{"compound": "Sc3Pt3Al8", "space_group": "C2/m, no. 12", "method": "DFT (r2SCAN)", "energy above hull [meV/atom]": 71, "cohesive energy [eV/atom]": 5.01, "states at Fermi level [per eV per atom]": 0.34, "unenhanced Sommerfeld coefficient [mJ/(mol K²)]": 11.1, "density [g/cm³]": 6.58, "formation energy with spin-orbit coupling [eV/atom]": -0.869}